## Ta3AlC2(0001)/NiSi2(110)
r²SCAN+rVV10 results
work of separation: 4.41 J/m^2
shortest distance across the interface: 2.54 Å
work function of Ta3AlC2 minus that of NiSi2: 0.341 eV

## BaSnSe2F (space group No. 129)
r²SCAN+rVV10 results
luminous transmittance of a 10 nm thick film: 51 %
width of the hyperbolic region: 0.63 eV
interband ε2 averaged over 800–2500 nm: 3.1

## MnSc2S4 (space group No. 227)
r²SCAN results
elastic tensor component C11: 104 GPa
elastic tensor component C12: 62.7 GPa
elastic tensor component C44: 37.8 GPa

## NaNb3Te4O16 (space group No. 11)
r²SCAN shifted to the HSE06 gap results
long-wavelength refractive index: 2.20
electronic dielectric constant: 4.83
optical constant n at 589 nm: 2.29
birefringence in the long-wavelength limit: 0.165
Δn at 589 nm: 0.194
Vd: 18

## BaGeTeO6 (space group No. 149), start: r²SCAN
G0W0 from r²SCAN results
lowest direct QP gap from one-shot GW starting from r2SCAN: 6.27 eV
minimum direct gap minus fundamental gap from G0W0 on top of r2SCAN: 0.16 eV

## SnMo3Se2Te6 (space group No. 156)
BEEF-vdW results
remark: doubtful
density of states within about 0.4 eV of the Fermi energy: 0.291 states/eV per atom

## SbBiSe3 (space group No. 62), disordered solid solution
r²SCAN+rVV10 results
enthalpy of formation: -0.36 eV atom⁻¹

## TaTe5 (space group No. 63)
vdW-DF-cx results
mass density: 7.61 g/cc
energy above the convex hull of competing phases: 52 meV atom⁻¹
D(EF): 0.49 per eV per atom